{"compound": "Pd4SiGe", "space_group": "P-6m2", "method": "PBEsol", "volume of the unit cell [Å³]": 85.65, "number of formula units Z": 1}
{"compound": "Pt3Pd2Ni2", "space_group": "R3m", "method": "EAM (force field)", "unit cell volume (hexagonal axes, Z = 3) [Å³]": 293.2, "volume per atom [Å³]": 13.96}
{"compound": "Li2TaN2", "space_group": "P-3m1", "method": "r2SCAN", "conventional cell volume (Z = 1) [Å³]": 46.35}
{"compound": "TaW2", "space_group": "Fmmm", "method": "SevenNet-0 (machine-learned potential)", "conventional cell volume [Å³]": 201.8, "number of atoms in the cell": 12}
{"compound": "Zn8AlGa", "space_group": "C2/m", "method": "HSE06", "remark": "doubtful: it relaxed to a cell whose proportions differ from the given one's by over 8%", "unit-cell volume [Å³]": 312.7, "number of atoms in the cell": 20}
{"compound": "orthorhombic Ga2Se3", "space_group": "Imm2", "method": "AM05", "cell volume V (10 atoms) [Å³]": 255.6, "volume per atom [Å³]": 25.56}
{"compound": "BaAg2O2", "space_group": "I41/amd", "method": "HSE06", "unit-cell volume (Z = 4) [Å³]": 377.0}
{"compound": "Li8OsO6", "space_group": "P-1", "method": "r2SCAN", "cell volume V [Å³]": 125.7, "number of atoms in the cell": 15, "volume per atom [Å³]": 8.380}
{"compound": "Cd3HgTe4", "space_group": "P3m1", "method": "PBEsol", "unit cell volume [Å³]": 274.1, "number of formula units Z": 1, "volume per atom [Å³]": 34.26}
{"compound": "Hf6Rh7Al16", "space_group": "Fm-3m", "method": "r2SCAN", "cell volume [Å³]": 1824, "number of atoms in the cell": 116}
{"compound": "Ba4F4BrClI2", "space_group": "I4mm", "method": "PBEsol", "volume of the conventional unit cell (Z = 2) [Å³]": 632.6}
{"compound": "Sn3Ge4Te7", "space_group": "C2/m", "method": "PET-OMat-S (machine-learned potential)", "volume of the unit cell (28 atoms) [Å³]": 826.3}
{"compound": "YAg2", "space_group": "I4/mmm", "method": "r2SCAN", "unit-cell volume (6 atoms) [Å³]": 127.4}
{"compound": "SrAl4", "space_group": "I4/mmm", "method": "MACE-MPA-0 (machine-learned potential)", "volume of the unit cell [Å³]": 220.7, "number of atoms in the cell": 10}
{"compound": "In4GeSb2Se", "space_group": "I-42m", "method": "HSE06", "unit cell volume (Z = 2) [Å³]": 517.4, "volume per atom [Å³]": 32.34}
{"compound": "Au4Pb", "space_group": "I4/mmm", "method": "PET-OMat-S (machine-learned potential)", "conventional cell volume [Å³]": 252.1, "number of atoms in the cell": 10}